DFT results

r2SCAN+rVV10 predicts that the Ba-Bi compound BaBi3 in Pm-3m has a net magnetic moment of 0.00 μB/formula unit.

r2SCAN gives Mn8Al9Si7 (manganese aluminum silicide) in P4mm (remark: the magnetic order is undecided) a net magnetic moment of 0.92 μB/formula unit.

HSE06 gives NaAlTe2 (sodium aluminum telluride) in I4/mcm a net magnetic moment of 0.00 μB/formula unit.

r2SCAN predicts that GaLa3OS5 in Pnma has a net magnetic moment of 0.00 μB/formula unit.

r2SCAN+rVV10 gives the Sr-Co-Zn compound SrCoZn6 in P4/mmm (remark: another spin order may be lower) a net magnetic moment of 1.47 μB/formula unit.

LDA gives ThCr2Si2-type SrCo2P2 in I4/mmm a net magnetic moment of 0.55 μB/formula unit.

r2SCAN gives the Pd-Fe-Ag compound Pd3FeAg2 in P4/mmm (remark: another spin order may be lower) a net magnetic moment of 3.90 μB/formula unit.

r2SCAN gives Li4Cr2H13 (lithium chromium hydride) in P1 a net magnetic moment of 0.00 μB/formula unit.